Computed values

Crystal & Space group & Functional & Result \\
\hline
hexagonal ZrOsSi & P$\bar{6}$2m, hexagonal & PBEsol & unit cell volume 141.1 Å³; number of atoms in the cell 9 \\
trigonal Sn$_{3}$S$_{2}$Te & P$\bar{3}$m1, trigonal & PBEsol & unit cell volume (Z = 2) 309.2 Å³ \\
cubic ZrIrCoAl & F$\bar{4}$3m, cubic & r2SCAN & unit cell volume 241.6 Å³; number of atoms in the cell 16; volume per atom 15.10 Å³ \\
orthorhombic Ta$_{2}$Ti$_{3}$NbMo$_{10}$ & Amm2, orthorhombic & PBEsol & unit cell volume (32 atoms) 501.3 Å³ \\
MgZnCd2S2Se2 & Pm & r2SCAN & unit cell volume 198.4 Å³; number of formula units Z 1; volume per atom 24.80 Å³ \\
monoclinic Ir$_{4}$Si$_{5}$ & P2$_{1}$/m, monoclinic & r2SCAN+rVV10 & unit cell volume 259.0 Å³; number of formula units Z 2 \\
tetragonal Sr$_{2}$MnI$_{4}$F$_{2}$ & P$\bar{4}$m2, tetragonal & r2SCAN+rVV10 & unit cell volume (9 atoms) 273.8 Å³ \\
VCr4GaSi2 & I4/mcm & r2SCAN & unit cell volume (Z = 4) 429.4 Å³ \\